DFT results

a thermal average over PBEsol's bands (fitted to HSE06's, with spin-orbit coupling) gives gamma-CuI [F-43m] a holes' conductivity mass on HSE06's bands of 0.649 mₑ. a thermal average over PBEsol's bands (fitted to HSE06's) gives 2H-AlN a holes' conductivity mass on HSE06's bands of 0.961 mₑ.